DFT results

r2SCAN+rVV10 predicts that BaCa2Ru2O7 (space group P4_2/mnm, #136) (remark: the magnetic order is undecided) has a net magnetic moment of 4.01 μB/formula unit.
DFT (r2SCAN) predicts that K2CS3·2H2O (space group P1, #1) has a net magnetic moment of 0.00 μB per formula unit.